## Ba3Y2UO9 [P63/mmc]
DFT-r2SCAN results
theoretical density: 6.29 g/cc
energy relative to the most stable decomposition products: 59 meV per atom
cohesive energy: 6.45 eV per atom

## half-Heusler LiAlSi, +2% biaxial strain in the (110) plane, other dimensions held
MACE-MPA-0 (machine-learned potential) results
lowest zone-centre optic mode frequency (negative when imaginary): 290.8 cm⁻¹

## TiWSe4 [P-6m2]
DFT-r2SCAN results
computed band-gap energy: 0.00 eV

## NaCON [R3̄c, no. 167]
DFT-r2SCAN results
formation energy per atom: -1.12 eV per atom

## RbClF₂ [P4/mmm, no. 123]
r2SCAN+rVV10 results
theoretical density: 3.10 g/cc
energy relative to the most stable decomposition products: 10 meV per atom
cohesive energy: 2.82 eV per atom

## BaAuH [Cmcm, no. 63]
DFT-r2SCAN results
formation energy per atom: -0.68 eV per atom

## COS [R3m, no. 160]
r2SCAN+D4 results
theoretical density: 1.58 g/cc
energy relative to the most stable decomposition products: 158 meV per atom

## BaCu₂S₂ [I4/mmm, no. 139], +1% biaxial strain in the (001) plane
HSEsol results
computed direct gap E_g,dir: 1.155 eV
lab value: unstrained BaCu2S2 (α, Pnma): band gap 2.3 eV